Computed values

| Formula | Space group | System | Functional | Remark | Formation energy [eV per atom] | measured |
|---|---|---|---|---|---|---|
| YCo₁₀Al₂ | Immm, #71 | - | r2SCAN | - | -0.13 | - |
| K₄Li₂TiGe₄O₁₃ | P4nc, #104 | - | r2SCAN | - | -2.18 | - |
| wurtzite CuI | P63mc | - | r2SCAN | - | -0.19 | CuI (marshite, F-43m): formation enthalpy -67.8 kJ/mol (298 K) |
| ZrNbMo₂SiGe | Pm, #6 | 1/1 superlattice | PBEsol | - | -0.58 | - |
| Ni₆InSb | P6̄m2, #187 | - | MS2 | doubtful: it includes the strain energy of another functional's geometry | -0.10 | - |
| Ti₄Ni₅Sb₅ | I4̄, #82 | - | r2SCAN | - | -0.62 | - |
| MnPtNi₄ | C2/m, #12 | - | PBEsol | - | -0.10 | - |
| CsSrNp₂O₇ | P4/mmm, #123 | - | r2SCAN | - | -3.05 | - |
| barium carbonate | Imm2, #44 | - | r2SCAN+D3(BJ) | - | -2.44 | BaCO3 (witherite, Pnma): formation enthalpy -1213 kJ/mol |
| Zn₂Si | P3̄m1, #164 | - | LDA | - | 0.20 | - |
| Y₂AgNiO₅ | Pbcm, #57 | - | r2SCAN+U | - | -2.37 | - |
| CaCuScTe₂Se | Cmcm, #63 | - | r2SCAN | - | -1.35 | - |
| SrCa5Po6 | C2/m | - | r2SCAN+rVV10 | - | -1.65 | - |
| Ca₂Pd₆As | C2/m, #12 | - | r2SCAN | - | -0.66 | - |
| YIn3Te6 | P21/m | - | r2SCAN+rVV10 | - | -0.66 | - |
| La₄NiIr₃ | Pm, #6 | - | PET-OMat-S (machine-learned potential) | - | -0.52 | - |
| CsNpWO6 | Imma | - | r2SCAN+U | - | -2.64 | - |
| NiCuSn₄ | P4/mmm, #123 | - | HSE06 | - | -0.05 | - |
| Sc₄C | P3̄m1, #164 | - | r2SCAN | - | -0.26 | - |
| HfCuGa | Pnma, #62 | - | PBEsol | - | -0.43 | - |
| TbCu3Fe4O12 | Im-3 | - | r2SCAN+U | - | -1.62 | - |
| Cs6HgCl8 | R-3 | - | r2SCAN+rVV10 | - | -2.02 | - |
| ScTiCu₄GaAl | P4/mmm, #123 | - | r2SCAN | - | -0.37 | - |
| lanthanum scandium gallium garnet | Ia3̄d, #230 | - | r2SCAN | - | -3.22 | - |